Computed values

1. Nb6TaZn (space group I4/mmm, #139): SG4 cell volume V 275.7 Å³, number of atoms in the cell 16, volume per atom 17.23 Å³
2. Cu5Cl4Br (space group I4/mmm): GGA-PBEsol unit cell volume (20 atoms) 325.0 Å³
3. In2V2O7 (space group Cm): HSEsol unit-cell volume (Z = 2) 285.1 Å³, volume per atom 12.96 Å³
4. Ta2Pd3Pt3 (space group Pmmm, #47): r²SCAN volume of the conventional unit cell 123.0 Å³, number of formula units Z 1
5. BeB2O4 (space group Cmc21, #36): r²SCAN conventional cell volume (Z = 4) 192.6 Å³, volume per atom 6.880 Å³
6. HfZrRh6 (space group P4/mmm): r2SCAN+SOC volume of the conventional unit cell 120.7 Å³, number of formula units Z 1
7. cubic CoZrF6 (space group Fm-3m): LDA unit cell volume 496.0 Å³, number of atoms in the cell 32
8. hcp Ru (space group P63/mmc): PBE+D3 unit cell volume (2 atoms) 26.88 Å³
9. Ce2ScCo6 (space group P-3m1, #164): GGA-PBE conventional cell volume 260.3 Å³, number of atoms in the cell 18, volume per atom 14.46 Å³
10. LiAuH2 (space group R-3m, #166): vdW-DF2 volume of the conventional unit cell (hexagonal axes) 146.1 Å³, number of atoms in the cell 12
11. Na4Bi2HgO8 (space group P-1, #2): r²SCAN unit cell volume 216.8 Å³, number of formula units Z 1
12. Nb5VTe4 (space group P4/mmm, #123): r2SCAN+rVV10 unit-cell volume (10 atoms) 220.8 Å³
13. CoTaO4 (space group I41md, #109): PBE+U volume of the unit cell (Z = 4) 267.8 Å³
14. K2CoO3 (space group Cmcm, #63): r²SCAN conventional cell volume (24 atoms) 429.6 Å³
15. ordered Ge0.5Si0.5O2 (space group Pc, #7): GGA-PBEsol unit cell volume 186.5 Å³, number of atoms in the cell 12
16. Sc4PtZnAlGa (space group R3m, #160): r²SCAN volume of the unit cell (hexagonal axes, 24 atoms) 447.9 Å³
17. Ca2Au (space group Cmce, #64): HSE cell volume V 415.1 Å³, number of formula units Z 4
18. LaCmAu2 (space group C2/m): r²SCAN cell volume (16 atoms) 422.7 Å³
19. K2S (space group P63/mmc, #194): GGA-PBEsol conventional cell volume 164.2 Å³, number of atoms in the cell 6
20. L21 AgAuZn2: r²SCAN volume of the conventional unit cell (Z = 4) 248.5 Å³
21. Rb4SrZr8W52Bi8 (space group P4/mmm, #123): GGA-PBEsol unit cell volume 1620 Å³, number of atoms in the cell 73
22. Cs2Ba3I8 (space group C2/m, #12): r2SCAN+rVV10 conventional cell volume (26 atoms) 1529 Å³
23. Cs2CuNbSe4 (space group Fddd): GGA-PBE unit cell volume (Z = 8) 2282 Å³
24. Zn17FeW18N36 (space group C2/m, #12): r²SCAN cell volume (144 atoms) 1416 Å³
25. In2GaAlP4 (space group Pm, #6): r²SCAN unit-cell volume 184.0 Å³, number of formula units Z 1, volume per atom 23.00 Å³
26. Cu3As (space group Pm-3m, #221): r²SCAN cell volume 92.95 Å³, number of atoms in the cell 4
27. In2Ga6As5N3 (space group Pm, #6): r²SCAN unit cell volume 302.9 Å³, number of formula units Z 1, volume per atom 18.93 Å³
28. MnCoPd2Ni8 (space group I4mm, #107): r2SCAN+rVV10 unit cell volume 276.0 Å³, number of formula units Z 2
29. Ba2SrWO6 (space group Fm-3m, #225): BEEF-vdW unit-cell volume 661.6 Å³, number of atoms in the cell 40, volume per atom 16.54 Å³
30. rhombohedral perovskite LaCuO3: r²SCAN unit cell volume (hexagonal axes) 344.2 Å³, number of formula units Z 6, volume per atom 11.47 Å³
31. Zr3OsB4 (space group Pmmm): r²SCAN unit cell volume 97.04 Å³, number of formula units Z 1
32. Ca4BiTe2Br (space group Cmme, #67): r²SCAN cell volume (Z = 4) 1036 Å³, volume per atom 32.38 Å³